Simulation summary

Calculations on F6 Li1 Rb2 Zn1 (R-3m, no. 166) with r2SCAN meta-GGA yield a formation energy per atom of -2.7 eV per atom. Calculations on La2 Pd2 Sb1 (P4/mbm, no. 127) with r2SCAN meta-GGA yield a calculated band gap Eg of 0.0 eV. With r2SCAN meta-GGA, we obtain for C4 La1 Sr1 (C2/m, no. 12) a 5d orbital population per La atom (occupied states) of 1.7, a DOS-weighted average of E − EF over occupied La 5d states of -3.89 eV, a 4f orbital population per La atom (occupied states) of 0.2, a DOS-weighted average of E − EF over occupied La 4f states of -3.39 eV, a 2p orbital population per C atom (occupied states) of 3.1 and a DOS-weighted average of E − EF over occupied C 2p states of -4.36 eV. Calculations on C1 N3 O2 Zr6 (C2/m, no. 12) with r2SCAN meta-GGA yield a C11 of 386 GPa, a C12 of 146 GPa, a C13 of 161 GPa, a C22 of 367 GPa, a C23 of 164 GPa and a C33 of 373 GPa. With LAK, we obtain for B2 CoGa (Pm-3m) (+3% biaxial strain in the (111) plane) a mean density of states in a window of roughly ±0.2 eV centred on EF of 0.625 states/eV per atom, a mean Fermi velocity ⟨vF⟩ of 2.281 10⁵ m/s, a ΔE vs. the undeformed cell of 24.88 meV per atom and a half-trace of the in-plane stress tensor (compression negative) of 10.44 GPa. With r²SCAN+rVV10, we obtain for Cl6 Hg2 In2 Zr1 (C2/m, no. 12) a density-of-states mass md* for holes of 0.64 m_0, a NV (300 K) of 1.3e+19 cm⁻³ and an energy separation between the two highest valence bands of 0.59 eV. Calculations on Se on Zn's site in Zn3Se2S (Cc) (site 4a at 0.0 0.24 0.51) with r²SCAN with HSE06 band edges (remark: further charges may be stable) yield a zero-phonon transition energy for electron capture by the q = +1 defect of 1.90 eV, a relaxation energy for electron capture in charge state +1 of 0.48 eV, a ⟨ħω⟩ (e⁻ capture, initial q = +1) of 22 meV, a classical energy barrier to non-radiative electron capture by the defect in charge state +1 of 1.04 eV, an Eem (radiative e⁻ capture, initial charge +1) of 1.42 eV and a FWHM at 300 K of the luminescence from electron capture by a centre of charge +1 of 0.38 eV. Calculations on As1 Ge1 H1 Tl2 (P2_1/m, no. 11) with r²SCAN+rVV10 yield a cell volume per atom of 23 Å³ per atom. With r2SCAN meta-GGA, we obtain for Au1 Co1 Pd1 (P4/nmm, no. 129) an interband ε2 at 0.5 eV of 62, an interband ε2 at 0.75 eV of 56, an interband ε2 at 1 eV of 40, an interband ε2 at 1.25 eV of 33, an interband ε2 at 1.5 eV of 27 and an interband ε2 at 2 eV of 17. Calculations on substitutional Cd on the Ag site (Cd_{Ag}) in Ag1 C2 O6 Sc1 (R-3, no. 148) with the study of a defect in HSE06 (on r²SCAN+rVV10's structures) yield an EC − ED of the dopant (HSE06) of 0.68 eV, an EA − E_VBM of the defect (HSE06) of 4.25 eV and a distance of the deepest charge transition level from the closer band edge, calculated with HSE06 of 0.68 eV. With r²SCAN + spin-orbit coupling, we obtain for holes in CdI2-type SiS2 (P-3m1) a peak thermoelectric power factor per relaxation time at 300 K of 63 ×10¹⁰ W/(m K² s), a peak thermoelectric power factor per relaxation time at 600 K of 130 ×10¹⁰ W/(m K² s) and a peak thermoelectric power factor per relaxation time at 900 K of 170 ×10¹⁰ W/(m K² s). Calculations on ordered SnS0.2Se0.6Te0.2 (R3m, no. 160) (at p = 3 GPa) with r2SCAN meta-GGA yield a cell volume per atom of 26 Å³ per atom.